Crystal; Space group; Theory; Result
MnIr6Ga5; Immm; r2SCAN; states at Fermi level with spin-orbit coupling 0.16 per eV per atom
Nb₃B₂S; P6₃/mmc, #194; r2SCAN; "unscreened plasma energy of free electrons 4.28 eV; least unscreened plasma energy over polarisations 4.12 eV; lowest plasmon 22.23 eV; sunlight absorbed by an opaque piece 45 %; daylight through a 10 nm film 25 %; width of hyperbolic range 0.00 eV"